Simulation summary

TiNb₂B₄ (Immm, orthorhombic) was studied in PET-OMAD-S (machine-learned potential), where its lowest ω_opt(Γ) (< 0 if imaginary) equals 180.0 cm⁻¹.
Within r²SCAN+rVV10, with independent particles, BaInAs (Pnma) is found to have a film k at 193 nm of 1.86 and a n_film(193 nm) of 1.11.